{"compound": "TaTi3C2N2", "space_group": "I4/mmm, No. 139", "method": "mBEEF", "cell volume [Å³]": 159.7, "number of formula units Z": 2}
{"compound": "MnSn4TeSe4", "space_group": "I4/m, No. 87", "method": "r2SCAN", "cell volume (Z = 2) [Å³]": 545.6, "volume per atom [Å³]": 27.28}
{"compound": "Ti3Cu2Al", "space_group": "P4/mmm, No. 123", "method": "r2SCAN+rVV10", "cell volume [Å³]": 87.55, "number of atoms in the cell": 6}
{"compound": "Lu3AlO6", "space_group": "Cm, No. 8", "method": "MACE-MPA-0 (machine-learned potential)", "cell volume (Z = 2) [Å³]": 270.6}